Calculated properties

Calculations on C at the O position (CO) in delafossite CuScO2 (R-3m) with DFT-HSE06 yield a (0/-) level relative to the valence band maximum of 1.68 eV, a (0/-) level's depth below the conduction band minimum of 1.92 eV, a (-/2-) level relative to the valence band maximum of 2.26 eV and a (-/2-) level's depth below the conduction band minimum of 1.34 eV.
Calculations on Te vacancy in AgCd2AlTe4 (I-42m) with DD-RSH-CAM (remark: further charges may be stable) yield a (2+/0) level relative to the valence band maximum of 0.83 eV, a (2+/0) level's depth below the conduction band minimum of 1.40 eV, a (0/2-) level relative to the valence band maximum of 1.79 eV and a (0/2-) level's depth below the conduction band minimum of 0.44 eV.
Calculations on the Ag vacancy (VAg) in AgCuAl2Te4 (silver copper aluminum telluride) (I-4) with DFT-HSE06 yield a (0/-) level relative to the valence band maximum of 0.08 eV and a (0/-) level's depth below the conduction band minimum of 2.04 eV.
Calculations on Se vacancy in Y2Hf2O5Se2 (I4/mmm) with DFT-HSE06 (remark: further charges may be stable) yield a (2+/+) level relative to the valence band maximum of 1.59 eV, a (2+/+) level's depth below the conduction band minimum of 1.51 eV, a (+/0) level relative to the valence band maximum of 2.19 eV and a (+/0) level's depth below the conduction band minimum of 0.90 eV.
Calculations on interstitial Y in tetragonal YNbO4 (I41/a) with DFT-HSE06 yield a (3+/2+) level relative to the valence band maximum of 3.33 eV and a (3+/2+) level's depth below the conduction band minimum of 2.12 eV.
With DFT-HSE06, we obtain for Te on Sb's site in SrCuSbOSe2 (P21/m) (remark: further charges may be stable) a (+/-) level relative to the valence band maximum of 1.01 eV, a (+/-) level's depth below the conduction band minimum of 0.85 eV, a (-/3-) level relative to the valence band maximum of 1.49 eV and a (-/3-) level's depth below the conduction band minimum of 0.37 eV.
With DD-RSH-CAM, we obtain for an O interstitial (O_{i}) in Bi6SeO12 (R-3) a (2+/+) level relative to the valence band maximum of 0.93 eV, a (2+/+) level's depth below the conduction band minimum of 2.68 eV, a (-/2-) level relative to the valence band maximum of 2.35 eV and a (-/2-) level's depth below the conduction band minimum of 1.26 eV.
With DFT-HSE06, we obtain for Pd vacancy in Ta2Pd3Se8 (Pbam) (site 2a at 0 0 0) a (2+/+) level relative to the valence band maximum of 0.44 eV, a (2+/+) level's depth below the conduction band minimum of 0.80 eV, a (+/0) level relative to the valence band maximum of 0.57 eV, a (+/0) level's depth below the conduction band minimum of 0.67 eV, a (0/-) level relative to the valence band maximum of 0.80 eV and a (0/-) level's depth below the conduction band minimum of 0.43 eV.
Calculations on the Zn vacancy (VZn) in ordered Mg0.5Hg0.25Zn0.25S (I-42m) with DFT-HSE06 (remark: further charges may be stable) yield a (4+/2+) level relative to the valence band maximum of 0.06 eV, a (4+/2+) level's depth below the conduction band minimum of 2.73 eV, a (2+/0) level relative to the valence band maximum of 0.95 eV, a (2+/0) level's depth below the conduction band minimum of 1.84 eV, a (0/2-) level relative to the valence band maximum of 1.52 eV and a (0/2-) level's depth below the conduction band minimum of 1.27 eV.
With r²SCAN with HSE06 band edges, we obtain for N on O's site in Mg3WO6 (R-3) (site 18f at 0.02 0.19 0.89) (remark: further charges may be stable) a (3+/2+) level relative to the valence band maximum of 0.80 eV, a (3+/2+) level's depth below the conduction band minimum of 4.00 eV, a (2+/+) level relative to the valence band maximum of 1.79 eV, a (2+/+) level's depth below the conduction band minimum of 3.02 eV, a (+/-) level relative to the valence band maximum of 1.85 eV and a (+/-) level's depth below the conduction band minimum of 2.95 eV.
Calculations on Ga at the Al position (GaAl) in α-Al2O3 with DFT-HSE06 (remark: some electrons of Ga_Al(-2) may be the host's own) yield a (0/2-) level relative to the valence band maximum of 7.50 eV and a (0/2-) level's depth below the conduction band minimum of 0.61 eV.
Calculations on O vacancy in stibioclaudetite (SbAsO3) (P21/c) (site 4e at 0.14 0.21 0.57) with r²SCAN+rVV10 with HSE06 band edges (remark: further charges may be stable) yield a (2+/0) level relative to the valence band maximum of 1.58 eV, a (2+/0) level's depth below the conduction band minimum of 2.92 eV, a (0/2-) level relative to the valence band maximum of 3.67 eV and a (0/2-) level's depth below the conduction band minimum of 0.82 eV.
Calculations on Si at the Ga position (SiGa) in chalcopyrite AgGaSe2 with r²SCAN+rVV10 with HSE06 band edges yield a (+/0) level relative to the valence band maximum of 1.42 eV and a (+/0) level's depth below the conduction band minimum of 0.01 eV.
Calculations on interstitial H in Ba3Hf2O7 (I4/mmm) with DD-RSH-CAM yield a (+/-) level relative to the valence band maximum of 4.25 eV and a (+/-) level's depth below the conduction band minimum of 2.16 eV.
With DFT-HSE06, we obtain for a Cd interstitial (Cd_{i}) in Cd2B2O5 (P-1) (remark: further charges may be stable) a (2+/0) level relative to the valence band maximum of 3.30 eV and a (2+/0) level's depth below the conduction band minimum of 1.06 eV.
Calculations on interstitial Au (Au_{i}) in cubic Y2O3 with DFT-HSE06 (remark: further charges may be stable) yield a (+/-) level relative to the valence band maximum of 3.73 eV and a (+/-) level's depth below the conduction band minimum of 1.92 eV.
Calculations on P at the Se position (PSe) in BaSe3 (barium selenide) (P-421m) (site 2c at 0 0.5 0.17) with r²SCAN+rVV10 with HSE06 band edges yield a (+/0) level relative to the valence band maximum of 0.23 eV, a (+/0) level's depth below the conduction band minimum of 1.69 eV, a (0/-) level relative to the valence band maximum of 0.92 eV and a (0/-) level's depth below the conduction band minimum of 0.99 eV.
With DFT-HSE06, we obtain for O on F's site in NdSF (P4/nmm) (remark: further charges may be stable; 4f levels left out) a (+/-) level relative to the valence band maximum of 0.53 eV and a (+/-) level's depth below the conduction band minimum of 1.62 eV.
With DFT-HSE06, we obtain for Se vacancy in Ag2AlBSe4 (I-4) a (2+/0) level relative to the valence band maximum of 0.83 eV, a (2+/0) level's depth below the conduction band minimum of 1.54 eV, a (0/-) level relative to the valence band maximum of 1.74 eV, a (0/-) level's depth below the conduction band minimum of 0.63 eV, a (-/2-) level relative to the valence band maximum of 2.30 eV and a (-/2-) level's depth below the conduction band minimum of 0.06 eV.
With DFT-HSE06, we obtain for Al on Sn's site in Zn2SnO4 (P4122) a (+/-) level relative to the valence band maximum of 0.97 eV and a (+/-) level's depth below the conduction band minimum of 2.35 eV.
With DFT-HSE06, we obtain for Al at the Mg position (AlMg) in Cu2MgSiTe3S (Cm) a (+/0) level relative to the valence band maximum of 1.45 eV and a (+/0) level's depth below the conduction band minimum of 0.27 eV.
With DFT-HSE06, we obtain for the O vacancy (VO) in LaSb5O12 (R-3m) (site 18h at 0.13 0.87 0.72) (remark: further charges may be stable) a (2+/0) level relative to the valence band maximum of 1.94 eV, a (2+/0) level's depth below the conduction band minimum of 2.76 eV, a (0/-) level relative to the valence band maximum of 3.97 eV, a (0/-) level's depth below the conduction band minimum of 0.73 eV, a (-/2-) level relative to the valence band maximum of 4.60 eV and a (-/2-) level's depth below the conduction band minimum of 0.10 eV.
With DFT-HSE06, we obtain for a Sb-on-Mg antisite (SbMg) in hexagonal perovskite Ba3MgSb2O9 a (3+/+) level relative to the valence band maximum of 2.62 eV and a (3+/+) level's depth below the conduction band minimum of 2.19 eV.
Calculations on a Be interstitial (Be_{i}) in ZnBeTe2 (zinc beryllium telluride) (Pmn21) with DFT-HSE06 (remark: further charges may be stable) yield a (2+/0) level relative to the valence band maximum of 1.43 eV, a (2+/0) level's depth below the conduction band minimum of 1.19 eV, a (0/-) level relative to the valence band maximum of 2.19 eV, a (0/-) level's depth below the conduction band minimum of 0.44 eV, a (-/2-) level relative to the valence band maximum of 2.56 eV and a (-/2-) level's depth below the conduction band minimum of 0.07 eV.
With PBE0, we obtain for Sc on Hf's site next to Sc on Hf's site in HfZrO4 (Pc) (an ordered alloy) (remark: the host may rearrange around Sc_Hf–Sc_Hf(+1)) a (+/0) level relative to the valence band maximum of 0.90 eV.
With DD-RSH-CAM, we obtain for an O interstitial (O_{i}) in V2O5 (vanadium oxide) (C2/m) a (4+/2+) level relative to the valence band maximum of 1.27 eV, a (4+/2+) level's depth below the conduction band minimum of 3.04 eV, a (2+/0) level relative to the valence band maximum of 2.82 eV, a (2+/0) level's depth below the conduction band minimum of 1.49 eV, a (0/2-) level relative to the valence band maximum of 3.78 eV and a (0/2-) level's depth below the conduction band minimum of 0.53 eV.
With DFT-HSE06, we obtain for the Ge vacancy (VGe) in Ca4GeN4 (P21/c) a (4+/3+) level relative to the valence band maximum of 0.60 eV, a (4+/3+) level's depth below the conduction band minimum of 1.85 eV, a (3+/2+) level relative to the valence band maximum of 1.03 eV, a (3+/2+) level's depth below the conduction band minimum of 1.42 eV, a (2+/+) level relative to the valence band maximum of 1.50 eV and a (2+/+) level's depth below the conduction band minimum of 0.96 eV.
With DFT-HSE06, we obtain for Al at the Zn position (AlZn) in stannite CuZn2InSe4 a (+/0) level relative to the valence band maximum of 1.42 eV and a (+/0) level's depth below the conduction band minimum of 0.01 eV.
With r²SCAN with HSE06 band edges, we obtain for interstitial Ta in wurtzite GaN (P63mc) a (2+/+) level relative to the valence band maximum of 2.85 eV, a (2+/+) level's depth below the conduction band minimum of 0.34 eV, a (+/0) level relative to the valence band maximum of 3.17 eV and a (+/0) level's depth below the conduction band minimum of 0.03 eV.
With DD-RSH-CAM, we obtain for Al at the Ge position (AlGe) in low-temperature Ru2Ge3 (site 8d at 0.17 0.07 0.59) a (0/-) level relative to the valence band maximum of 0.00 eV and a (0/-) level's depth below the conduction band minimum of 0.64 eV.
With DD-RSH-CAM, we obtain for an Ag-on-Ga antisite (AgGa) in alpha-AgGaO2 a (+/0) level relative to the valence band maximum of 0.30 eV, a (+/0) level's depth below the conduction band minimum of 2.33 eV, a (0/-) level relative to the valence band maximum of 1.72 eV and a (0/-) level's depth below the conduction band minimum of 0.91 eV.
With r²SCAN+rVV10 with HSE06 band edges, we obtain for Ge at the As position (GeAs) in K3BAs2 (C2/c) (remark: further charges may be stable) a (0/-) level relative to the valence band maximum of 1.43 eV and a (0/-) level's depth below the conduction band minimum of 0.68 eV.